Simulation summary

We ran optB88-vdW on the (110) surface of Rb2LaOsO6 [Fm-3m] (12.1 Å film) and found that its WF is 3.75 eV. When LiAgP2 [Cc] is calculated with DFT-r2SCAN, the enthalpy of formation is -0.27 eV atom⁻¹. We ran r2SCAN+rVV10 on monoclinic Lu₂EuTe₄ [P2/m] and found that its Te 5s PDOS per atom integrated over occupied states is 1.7, its occupied Te 5s band center relative to the Fermi level is -11.43 eV, its Te 5p PDOS per atom integrated over occupied states is 4.5 and its occupied Te 5p band center relative to the Fermi level is -3.00 eV. We ran PBEsol+DMFT on rhombohedral PtFe₃ [R3̄m] and found that its largest persistent d-electron local moment in the paramagnet is 2.443 Bohr magnetons and its maximum equal-time d-shell moment is 2.712 Bohr magnetons. When rhombohedral IrEuCa₂O₆ [R3̄] is calculated with DFT-r2SCAN, the average Bader volume of Ca is 12.4 Å3, the average Bader volume of Eu is 15.4 Å3, the average Bader volume of Ir is 11.1 Å3 and the average Bader volume of O is 13.8 Å3. We ran r2SCAN+rVV10 on Eu2O(OH)2 [P-3m1] and found that its total magnetic moment per atom is 2.00 μB/atom. We ran r2SCAN+rVV10 on a nickel disilicide (110) (Fm3̄m)/lanthanum fluorosulfide (001) (P4/nmm) stack and found that its shortest film–substrate distance is 2.36 Å and its interfacial dipole is -0.04 eV. We ran DFT-r2SCAN on orthorhombic InZn₂Y₂ [Cmmm] and found that its Im ε_inter at ħω = 3 eV is 12 and its Im ε_inter at ħω = 5 eV is 7.2. When hexagonal Mo₂Cs₃Br₉ [P6₃/mmc] is calculated with r2SCAN+U+rVV10, the bulk modulus K is 15 GPa. When a (202̄3)-oriented surface of NiAs-type MnTe is calculated with r2SCAN+rVV10, the surface energy is 0.57 J/m2. When rhombohedral CuSr₂O₂Cl [R3̄m] is calculated with DFT-r2SCAN, the 298 K rms displacement ⟨u_c²⟩^(1/2) of strontium atoms is 0.118 Å, the rms displacement of Sr perpendicular to c at 298 K is 0.096 Å, the 298 K rms displacement ⟨u_c²⟩^(1/2) of copper atoms is 0.098 Å, the rms displacement of Cu perpendicular to c at 298 K is 0.120 Å, the 298 K rms displacement ⟨u_c²⟩^(1/2) of oxygen atoms is 0.103 Å and the rms displacement of O perpendicular to c at 298 K is 0.111 Å. When non-crystalline Al–Ge–O (27.7 at.% Al, 10.2 at.% Ge and 62 at.% O) is calculated with r2SCAN+rVV10 (remark: a learned potential made the glass), the electronic contribution to the dielectric constant is 2.94 and the εs is 9.31. We ran PET-OMat-S (machine-learned potential) on the neutral v_Cu defect (site 3 of 5) in monoclinic Cu₈AgNiPt₂ [P2/m] (24-site supercell, all Δμ = 0 relative to the elemental phases) and found that its formation energy is 1.39 eV. We ran r2SCAN+rVV10 on Rb2TlInCl4 [P2/m] and found that its NN In–Cl separation is 3.20 Å, its NN Tl–Cl separation is 3.21 Å and its NN Rb–Cl separation is 3.24 Å. We ran r2SCAN+U on trigonal GaFeTeO₆ [P3̄1c] and found that its maximum spin moment within an atomic sphere is 4.10 Bohr magnetons, its average spin splitting in the highest 1 eV of occupied states is 0.020 eV, its average spin splitting within 1 eV above the conduction band minimum is 0.008 eV and its E(best non-AM order) − E(best AM order) is 7.8 meV per magnetic atom. We ran DFT-HSE06 on trigonal In₂YS₃ [P3̄m1] and found that its lowest q = 0 optical phonon frequency ν_opt (minus sign if imaginary) is -79.20 cm-1. When holes in cubic Ca₄LiB₃N₆ [Im3̄m] is calculated with r2SCAN + spin-orbit coupling, the thermoelectric power at 300 K and a carrier density of 1e+18 cm⁻³ is 564 uV/K, the thermoelectric power at 300 K and a carrier density of 1e+19 cm⁻³ is 367 uV/K, the thermoelectric power at 300 K and a carrier density of 1e+20 cm⁻³ is 181 uV/K and the thermoelectric power at 300 K and a carrier density of 1e+21 cm⁻³ is 54 uV/K. We ran DFT-r2SCAN on tetragonal SnCa₄S₅ [I4] (at a temperature of 600 K) and found that its phonon frequency at which cumulative κ_lat reaches 50% of the total is 61 cm-1 and its phonon frequency at which cumulative κ_lat reaches 90% of the total is 205 cm-1. We ran HSE06 + spin-orbit coupling on electrons in orthorhombic NbCuS₃ [Pnma] and found that its thermoelectric power at 900 K and a carrier density of 1e+18 cm⁻³ is -200 uV/K, its thermoelectric power at 900 K and a carrier density of 1e+19 cm⁻³ is -540 uV/K, its thermoelectric power at 900 K and a carrier density of 1e+20 cm⁻³ is -358 uV/K and its thermoelectric power at 900 K and a carrier density of 1e+21 cm⁻³ is -163 uV/K. When tetragonal AlLiI₄ [I4̄] (under biaxial strain of -1.5% in the (100) plane, other dimensions fixed) is calculated with PET-MAD-S 1.6 (machine-learned potential), the lowest q = 0 optical phonon frequency ν_opt (minus sign if imaginary) is 35.96 cm-1. When triclinic Ti₄GeSi₇ [P1̄] is calculated with DFT-r2SCAN, the root-mean-square Fermi speed ⟨v_F²⟩^(1/2) is 4.54 10⁵ m/s, the plasma energy along the a direction is 3.37 eV, the plasma frequency along the b axis is 2.44 eV and the intraband plasma frequency for c-axis polarisation is 3.27 eV. When a (103)-oriented surface of orthorhombic Sn₄SrTe₅ [Immm] (terminated by a half layer of SrTe over SnTe, from the bulk band edges) is calculated with DFT-HSE06, the E_vac − E_VBM is 4.08 eV. When tetragonal AuLaTe [P4/nmm] is calculated with r2SCAN+rVV10, the occupied Te 5s band center relative to the Fermi level is -10.82 eV, the Te 5p PDOS per atom integrated over occupied states is 4.5 and the occupied Te 5p band center relative to the Fermi level is -2.37 eV. We ran r2SCAN shifted to the HSE06 gap on K2NHS2O6 [C2/c] and found that its RI (long-wavelength limit) is 1.56, its high-frequency relative permittivity is 2.45, its 589 nm refractive index is 1.57, its long-wavelength refractive-index anisotropy is 0.008, its birefringence at 589 nm is 0.008 and its Abbe number (νd) is 79.